| compound | symmetry | case | theory | computed band-gap energy [eV] | measured |
|---|---|---|---|---|---|
| NbBiSr2O6 | R-3, no. 148 | on the lattice of Ba2BiNbO6 | DFT-HSE06 | 3.24 | - |
| K2TaNbO6 | P4mm | - | DFT-HSE06 | 3.20 | KTa0.5Nb0.5O3 (alloy): band gap = 3.6 eV |